r2SCAN gives BaSb$_{2}$O$_{6}$ [P$\bar{3}$1m, #162] (for T = 300 K) a lattice thermal conductivity of 8.3 W/(m K), an isotopically pure lattice thermal conductivity of 8.4 W/(m K), a lattice thermal conductivity in 100 nm grains of 6.1 W/(m K), a lattice thermal diffusivity of 4.3 mm²/s, an isochoric heat capacity of 1.96 MJ/(m³ K) and a heat capacity weighted anharmonic linewidth percent of frequency of 0.93.

r2SCAN gives CdAl2SeS3 [P1] (at 300 K) a lattice thermal conductivity of 6.4 W/(m K), an isotopically pure lattice thermal conductivity of 6.5 W/(m K), a lattice thermal conductivity in 100 nm grains of 2.8 W/(m K), a lattice thermal diffusivity of 4.1 mm²/s, an isochoric heat capacity of 1.54 MJ/(m³ K) and a heat capacity weighted anharmonic linewidth percent of frequency of 1.3.

r2SCAN predicts that bromapatite (Ca$_{5}$(PO$_{4}$)$_{3}$Br) (for T = 300 K) has a lattice thermal conductivity of 1.5 W/(m K), an isotopically pure lattice thermal conductivity of 1.5 W/(m K), a lattice thermal conductivity in 100 nm grains of 1.4 W/(m K), a lattice thermal diffusivity of 0.67 mm²/s, an isochoric heat capacity of 2.21 MJ/(m³ K) and a heat capacity weighted anharmonic linewidth percent of frequency of 4.8.

r2SCAN gives GdNbO$_{4}$ [P2/c, #13] (for T = 300 K) a lattice thermal conductivity of 6.5 W/(m K), an isotopically pure lattice thermal conductivity of 6.5 W/(m K), a lattice thermal conductivity in 100 nm grains of 4.5 W/(m K), a lattice thermal diffusivity of 2.6 mm²/s, an isochoric heat capacity of 2.53 MJ/(m³ K) and a heat capacity weighted anharmonic linewidth percent of frequency of 2.1.

r2SCAN gives MgZn$_{2}$O$_{3}$ [Cc, #9] (for T = 600 K) a lattice thermal conductivity (a) of 12 W/(m K), a lattice thermal conductivity (b) of 10 W/(m K) and a lattice thermal conductivity (c) of 12 W/(m K).

r2SCAN gives Mg$_{2}$InSbO$_{6}$ [R3, #146] (for T = 600 K) a lattice thermal conductivity (a) of 5.1 W/(m K), a lattice thermal conductivity (b) of 5.1 W/(m K) and a lattice thermal conductivity (c) of 5.5 W/(m K).

r2SCAN predicts that LuY$_{3}$O$_{6}$ [C2, #5] (for T = 300 K) has a lattice thermal conductivity of 9.9 W/(m K), an isotopically pure lattice thermal conductivity of 9.9 W/(m K), a lattice thermal conductivity in 100 nm grains of 4.6 W/(m K), a lattice thermal diffusivity of 4.3 mm²/s, an isochoric heat capacity of 2.28 MJ/(m³ K) and a heat capacity weighted anharmonic linewidth percent of frequency of 1.3.

r2SCAN+U gives InGa$_{2}$MoO$_{6}$ [C2/c, #15] (for T = 600 K) a lattice thermal conductivity (a) of 7.7 W/(m K), a lattice thermal conductivity (b) of 9.2 W/(m K) and a lattice thermal conductivity (c) of 12 W/(m K).

r2SCAN+rVV10 gives HfTeSe [C2/m, #12] (for T = 600 K) a lattice thermal conductivity of 2.7 W/(m K), an isotopically pure lattice thermal conductivity of 2.7 W/(m K), a lattice thermal conductivity in 100 nm grains of 1.9 W/(m K), a lattice thermal diffusivity of 1.8 mm²/s, an isochoric heat capacity of 1.45 MJ/(m³ K) and a heat capacity weighted anharmonic linewidth percent of frequency of 3.0.

r2SCAN+rVV10 gives MgIn$_{4}$SnSe$_{8}$ [R3m, #160] (for T = 300 K) (remark: metallic, and in good metals electrons carry most of the heat; the lattice part leaves out scattering by electrons, so may be too high) a lattice thermal conductivity of 1.3 W/(m K), an isotopically pure lattice thermal conductivity of 1.3 W/(m K), a lattice thermal conductivity in 100 nm grains of 0.90 W/(m K), a lattice thermal diffusivity of 0.90 mm²/s, an isochoric heat capacity of 1.48 MJ/(m³ K) and a heat capacity weighted anharmonic linewidth percent of frequency of 4.4.

r2SCAN predicts that MoTe$_{2}$O$_{7}$ [P2$_{1}$/c, #14] (for T = 300 K) has a lattice thermal conductivity of 1.5 W/(m K), an isotopically pure lattice thermal conductivity of 1.5 W/(m K), a lattice thermal conductivity in 100 nm grains of 1.3 W/(m K), a lattice thermal diffusivity of 0.74 mm²/s, an isochoric heat capacity of 2.08 MJ/(m³ K) and a heat capacity weighted anharmonic linewidth percent of frequency of 3.0.

r2SCAN+rVV10 gives Cs4Pa3US12 [Im-3m] (T = 300 K) a lattice thermal conductivity of 3.3 W/(m K), an isotopically pure lattice thermal conductivity of 3.3 W/(m K), a lattice thermal conductivity in 100 nm grains of 2.7 W/(m K), a lattice thermal diffusivity of 2.4 mm²/s, an isochoric heat capacity of 1.35 MJ/(m³ K) and a heat capacity weighted anharmonic linewidth percent of frequency of 3.0.